DFT results

Within r2SCAN, La7CoI12 (space group #2) is found to have a unit cell volume (Z = 2) of 1703 Å³ and a volume per atom of 42.57 Å³.
gallium antimonide (space group #166) was studied in LDA, where its volume of the unit cell (hexagonal axes) equals 336.3 Å³ and its number of formula units Z equals 6.
CdTaVO6 (space group #8) was studied in PET-MAD-S 1.6+D3(BJ) (machine-learned potential), where its unit cell volume (18 atoms) equals 223.0 Å³ and its volume per atom equals 12.39 Å³.
Within PET-OMAD-S (machine-learned potential), LaYMo2N6 (space group #6) is found to have a unit cell volume of 158.5 Å³ and a number of formula units Z of 1.